crystal & space group & case & method & workfunction [eV] \\
\hline
CaMnIrGe2 & I-4m2 & (100) surface, 6.0 Å film & rVV10 & 4.02 \\
Co₃CuAl₄ & P2/m, no. 10 & (1 1 0) surface, 6.9 Å film & hybrid DFT (HSE06) & 4.56 \\